Calculated properties

formula & symmetry & theory & worst-axis resistivity scaling figure of merit ρ$_0$ × λ [×10⁻¹⁶ Ω m²] \\
\hline
Ag$_2$Ta$_3$TeS$_6$ & Amm2, #38 & DFT (r2SCAN) & 53.3 \\